Within r2SCAN+rVV10, CsCp (space group Pnma, No. 62) is found to have an electron effective mass along a of 0.88 m_0, a me*[010] of 1.2 m_0 and an electron effective mass along the c axis of 3.0 m_0.
Within DFT-r2SCAN, BaCaSc2F10 (space group I4/mmm, No. 139) is found to have a me* in the ab plane of 47 m_0.
Within r2SCAN+rVV10, PtS6Cl2 (space group P-1, No. 2) is found to have an electron effective mass along an axis tilted 14 degrees from [1−1−1] of 0.55 m_0, an electron effective mass along an axis tilted 11 degrees from [11−1] of 2.1 m_0 and an electron effective mass along an axis tilted 21 degrees from [101] of 5.9 m_0.
K4AcPu3O12 (space group I4/mmm, No. 139) was studied in DFT-r2SCAN, where its me* in the ab plane equals 4.7 m_0.
Within r2SCAN+rVV10, C20H18N2O8 (space group P-1, No. 2) is found to have an effective mass of electrons at an angle of 6° to the crystallographic b axis of 1.4 m_0, an effective mass of electrons at an angle of 27° to the normal of the (100) plane of 6.0 m_0 and an electron effective mass along an axis tilted 16 degrees from [10−1] of 8.2 m_0.
EuSb2O4Cl (space group P4/mmm, No. 123) was studied in DFT-r2SCAN, where its me* in the ab plane equals 5.6 m_0.
Within DFT-r2SCAN, BaSrGdNbO6 (space group P-1, No. 2) is found to have an electron effective mass along an axis tilted 3 degrees from [110] of 0.56 m_0, an electron effective mass along a direction 3° from [001] of 0.84 m_0 and a [1−10]-direction electron mass of 2.2 m_0.
Within r2SCAN+rVV10, Rb2AgSnBr5 (space group Cmc2_1, No. 36) is found to have an electron effective mass along a of 0.29 m_0, an electron effective mass along the c axis of 1.6 m_0 and a me*[010] of 36 m_0.
Within r2SCAN+rVV10, K2CrP2S7 (space group C2/m, No. 12) is found to have an effective electron mass at 3° to the a direction of 5.3 m_0 and a me*[010] of 9.6 m_0.
Na4HgI4 (space group I4/m, No. 87) was studied in r2SCAN+rVV10, where its me* in the ab plane equals 1.4 m_0 and its electron effective mass along the c axis equals 1.2 m_0.
Within r2SCAN+rVV10, Cd4PoSe3 (space group Pmm2, No. 25) is found to have an electron effective mass along a of 0.048 m_0, a me*[010] of 0.071 m_0 and an electron effective mass along the c axis of 0.075 m_0.
Pr2(C2O4)3·6H2O (space group P-1, No. 2) was studied in r2SCAN+rVV10, where its electron effective mass along a equals 6.3 m_0.